Simulation summary

According to DFT (PBE), L12 Ga3Sc in No. 221 has a cell volume of 70.09 Å³, a number of formula units Z of 1 and a volume per atom of 17.52 Å³.